crystal & space group & system & functional & remark & volume [Å^3/atom] \\
\hline
La6Rh3Pd & P2_1/m, #11 & - & r2SCAN & - & 29.2 \\
NiAs-type MgSe & - & +2% (0001) biaxial strain & MACE-MPA-0 (machine-learned potential) & - & 21.7 \\
Au2AsPO8 & C2, #5 & uniaxial strain ε = +2.4% along [010] & SCAN+rVV10 & doubtful: it relaxed to a cell whose proportions differ from the given one's by over 8% & 14.1 \\
PuRhHg & Cmcm, #63 & - & r2SCAN & - & 21.8 \\
Pt7Pd & Fm-3m, #225 & 3 GPa & PBEsol & - & 14.7 \\
Ag2TeO2 & P-1 & - & r2SCAN+rVV10 & - & 16.5 \\
Ti6N & P-31m, #162 & - & r2SCAN & - & 15.4 \\
Ca4N2Cl & R-3m, #166 & - & r2SCAN+rVV10 & - & 20.9 \\